{"formula": "Ag₂HgSnTeS₃", "sg": "Cm, No. 8", "case": "electron carriers", "xc": "r²SCAN with spin–orbit coupling", "remark": "The undoped crystal's own electrons and holes change the coefficient by 10 μV/K or more up to 10¹⁸ per cm³ at 300 K, up to 10¹⁹ at 600 K and up to 10¹⁹ at 900 K, and the second set's often at heavier doping and lower temperature too. Those values hang on the gap, and on giving electrons and holes the same relaxation time. r2SCAN usually makes a gap too narrow. HSE06 gives these bands a gap of 0.66 eV", "Seebeck coefficient at 300 K (doping 1e+18 per cm³) [μV/K]": -159, "Seebeck coefficient at 300 K (doping 1e+19 per cm³) [μV/K]": -65, "Seebeck coefficient at 300 K (doping 1e+20 per cm³) [μV/K]": -25}
{"formula": "LiYPdSn", "sg": "F-43m, No. 216", "xc": "BEEF-vdW", "Poisson's ratio (Hill average)": 0.290, "longitudinal speed of sound in a polycrystal [km/s]": 4.341, "transverse speed of sound in a polycrystal [km/s]": 2.361, "elastic Debye temperature [K]": 291.7}
{"formula": "AlTe", "sg": "C2/m", "case": "at 600 K", "xc": "r²SCAN+rVV10", "median speed (heat carriers along the worst direction) [km/s]": 0.70, "median lifetime (heat carriers along the worst direction) [ps]": 19}
{"formula": "In₃Ga₄BN₈", "sg": "P3m1, No. 156", "xc": "PET-OMAD-S (machine-learned potential)", "formation energy [eV/atom]": -0.22}